Q: What does r²SCAN give for Li2 Mg1 Se4 Zr1 (space group P2/m, #10)?
A: The lattice parameter along the a axis is 6.675 angstrom, the length of lattice vector b is 3.864 angstrom and the lattice parameter c is 6.741 angstrom.

Task: estimate the r2SCAN+rVV10 result for Cl6 K1 Pb2 Tl1 (space group R3, #146).
Answer: mean Bader basin volume V_Bader of K 21.9 Å³, mean Bader basin volume V_Bader of Tl 34.8 Å³, mean Bader basin volume V_Bader of Pb 24.9 Å³ and mean Bader basin volume V_Bader of Cl 34.8 Å³

Q: What does HSE give for F4 K2 O1 Ru1 (space group Pbam, #55)?
A: The computed E_gap is 2.7 eV.

Q: What does r2SCAN+rVV10 give for Ba1 K2 S4 Th1 (space group P2/m, #10)?
A: The mean Bader basin volume V_Bader of K is 22.1 Å³, the mean Bader basin volume V_Bader of Ba is 26.8 Å³, the mean Bader basin volume V_Bader of Th is 21.6 Å³ and the mean Bader basin volume V_Bader of S is 36.8 Å³.

Q: What does r²SCAN give for a (201)-oriented Ga1 Ni1 surface (space group P213, #198) (nonmagnetic calculation)?
A: The E_surf is 1.7 J m⁻².

Q: What does r²SCAN give for a pair made of Ti substituting for Hf and a Si vacancy in hafnon (HfSiO4) (remark: Ti_Hf–v_Si(-4) may not be converged; Ti_Hf–v_Si can rearrange into a lower defect)?
A: The (-4/-3) level relative to the valence band maximum is 2.14 eV.

Task: estimate the r²SCAN result for F1 H1 K2 (space group R-3m, #166).
Answer: n(K 3p) per atom summed over filled states 6.0, centre of gravity of the occupied K 3p states with respect to the top of the valence band -12.72 eV, n(H 1s) per atom summed over filled states 1.6, centre of gravity of the occupied H 1s states with respect to the top of the valence band -0.27 eV, n(F 2p) per atom summed over filled states 5.8 and centre of gravity of the occupied F 2p states with respect to the top of the valence band -3.25 eV

Q: What does r²SCAN give for Ga2 Ge1 Mg1 O6 (space group C2/c, #15) (300 K)?
A: The frequency at 50% cumulative lattice thermal conductivity is 53 1/cm and the frequency at 90% cumulative lattice thermal conductivity is 163 1/cm.

Q: What does r²SCAN give for Li2CN2 (space group I4/mmm)?
A: The avg. on-site spring constant k of Li is 74 N/m, the avg. on-site spring constant k of C is 888 N/m and the avg. on-site spring constant k of N is 505 N/m.

Q: What does r2SCAN with HSE06 band edges give for Sn substituting for Bi in tetragonal scheelite BiVO4 (space group I41/a, #88)?
A: The (-1/+1) level relative to the valence band maximum is 2.12 eV and the (-1/+1) level's depth below the conduction band minimum is 1.17 eV.

Q: What does r2SCAN+U give for Ba1 F4 O1 V1 (space group Fdd2, #43) (300 K)?
A: The frequency ω at which the normalized cumulative κL of 100 nm grains reaches 50% is 44 1/cm and the frequency ω at which the normalized cumulative κL of 100 nm grains reaches 90% is 184 1/cm.

Q: What does r2SCAN+rVV10 give for Cs2 S14 Sn1 (space group P21/c, #14)?
A: The energy above the hull (EAH) is 0.0 meV/atom, the cohesive energy (E_coh) is 3.25 eV atom⁻¹, the theoretical density is 2.95 g cm⁻³ and the heat of formation with spin-orbit effects included is -0.424 eV atom⁻¹.
As measured, Cs2 S14 Sn1 (P21/c) has a density of 2.92 g/cm³ (monoclinic, single crystal, X-ray density).

Q: What does r2SCAN+rVV10 give for cubic Ag (111) on a tetragonal Nb3Si (110) substrate?
A: The work of separation is 3.14 J m⁻², the shortest interfacial contact distance is 2.81 angstrom and the work function of Ag minus that of Nb3Si is -0.0875 eV.

Task: estimate the r²SCAN result for S2 Zr1 (space group P21/m, #11).
Answer: energy above the hull (EAH) 27 meV/atom, cohesive energy (E_coh) 5.63 eV atom⁻¹ and theoretical density 4.19 g cm⁻³
When S2 Zr1 (P-3m1) is measured, the cohesive energy is 5.98 eV per atom (heats of formation). When S2 Zr1 (hexagonal, P-3m1) is measured, the density is 3.82 g/cm³ (theoretical density).

Q: What does DD-RSH-CAM with spin-orbit coupling give for cubic As4O6?
A: The computed DD-RSH-CAM minimum direct gap minus fundamental gap is 0.06 eV.

Task: estimate the r2SCAN+rVV10 with HSE06 band edges result for F on Se's site in Cu2CdGeTe2Se2 (space group Fmm2) (in the growth that favours it most).
Answer: charge-state +1 formation energy (EF at the VB maximum) 1.24 eV and charge-state -1 formation energy (EF at the VB maximum) 2.10 eV